DFT results

We ran PBEsol+DMFT on Nb3Rh (space group Pm-3n) and found that its electronic heat capacity coefficient γ is 9.136 mJ/(mol K²).
We ran PBEsol+DMFT on the (110) facet of Hf1 Mo1 Zn1 Zr1 (space group F4̄3m) (4.7-Å-thick slab) and found that its electronic heat capacity coefficient γ is 12.808 mJ/(mol K²).
We ran PBEsol+DMFT on C3 Ti2 Zr2 (space group C2/m) and found that its electronic heat capacity coefficient γ is 7.329 mJ/(mol K²).
We ran r²SCAN on O1 Si1 Zr3 (space group Cmcm) and found that its energy above hull is 18 meV/atom, its cohesive energy is 6.56 eV/atom, its states at Fermi level is 0.32 per eV per atom, its unenhanced Sommerfeld coefficient is 3.80 mJ/(mol K²) and its density is 6.40 g/cm³.
When a-Si₀.₇Al₀.₃OxNy (N/(N+O) = 0.26) is calculated with r2SCAN+rVV10 (remark: a learned potential made the glass), the vibrational entropy at 300 K is 1.52 k_B per atom and the zero-point energy is 103 meV/atom.
We ran r²SCAN on Sn1 Zr3 (space group Pmmn) and found that its energy above hull is 46 meV/atom, its cohesive energy is 5.46 eV/atom, its states at Fermi level is 0.76 per eV per atom, its unenhanced Sommerfeld coefficient is 7.12 mJ/(mol K²), its density is 7.26 g/cm³ and its formation energy with spin-orbit coupling is -0.377 eV/atom.
When Cu2 Ga1 Sc8 (space group C2/m) is calculated with r²SCAN, the energy above hull is 97 meV/atom, the cohesive energy is 4.06 eV/atom, the states at Fermi level is 0.78 per eV per atom, the unenhanced Sommerfeld coefficient is 20.2 mJ/(mol K²) and the density is 4.01 g/cm³.
When Ga2 In1 Pd1 Sc4 (space group R3̄m) is calculated with r²SCAN, the energy above hull is 68 meV/atom, the cohesive energy is 4.19 eV/atom, the states at Fermi level is 0.48 per eV per atom, the unenhanced Sommerfeld coefficient is 9.04 mJ/(mol K²) and the density is 5.76 g/cm³.
When Ni1 P2 Pd1 Ru2 (space group P4̄m2) is calculated with PBEsol+DMFT, the electronic heat capacity coefficient γ is 7.290 mJ/(mol K²).
We ran PBEsol+DMFT on In4 Rh1 (space group P4/mmm) and found that its electronic heat capacity coefficient γ is 7.130 mJ/(mol K²).
When BaCa7Mg5 (space group Imm2) is calculated with r²SCAN, the energy above hull is 44 meV/atom, the cohesive energy is 1.97 eV/atom, the states at Fermi level is 0.92 per eV per atom, the unenhanced Sommerfeld coefficient is 28.2 mJ/(mol K²) and the density is 1.91 g/cm³.
We ran a learned potential, quasi-harmonic to first order, at constant pressure, on a structure that the potential relaxed and DFT didn't on Mg1 Ni2 Sb1 (space group Fm3̄m) and found that its heat capacity at constant pressure at 300 K by a learned potential is 99.2 J/(mol K).
We ran r2SCAN+rVV10 on Cu1 Fe1 Ni1 Te3 (space group P2₁/m) and found that its energy above hull is 43 meV/atom, its cohesive energy is 3.71 eV/atom, its states at Fermi level is 0.49 per eV per atom, its unenhanced Sommerfeld coefficient is 6.90 mJ/(mol K²), its density is 6.99 g/cm³ and its formation energy with spin-orbit coupling is -0.122 eV/atom.
We ran r²SCAN on Co5 Ge2 (space group P6₃cm) and found that its energy above hull is 81 meV/atom, its cohesive energy is 4.46 eV/atom, its states at Fermi level is 0.81 per eV per atom, its unenhanced Sommerfeld coefficient is 13.37 mJ/(mol K²) and its density is 8.95 g/cm³.
We ran r²SCAN on HfS2 (space group P21/m) and found that its vibrational entropy (50 K) is 8.4 J/(mol K), its vibrational entropy (100 K) is 26.1 J/(mol K), its vibrational entropy (200 K) is 60.3 J/(mol K), its vibrational entropy (298 K) is 85.8 J/(mol K), its vibrational entropy (600 K) is 135.0 J/(mol K) and its vibrational entropy (1000 K) is 172.8 J/(mol K).
When Co5 In1 (space group P6̄2m) is calculated with PBEsol+DMFT, the electronic heat capacity coefficient γ is 85.80 mJ/(mol K²).